{"compound": "RaLa3Sc4O11(OH)", "space_group": "Pm", "method": "r2SCAN", "nearest neighbours (O–H) [Å]": 0.97, "nearest neighbours (Sc–O) [Å]": 2.01, "nearest neighbours (La–O) [Å]": 2.39, "nearest neighbours (Ra–O) [Å]": 2.63}
{"compound": "Y2IrNi3", "space_group": "R-3m", "method": "revTPSS", "volume [Å³ per atom]": 15.5}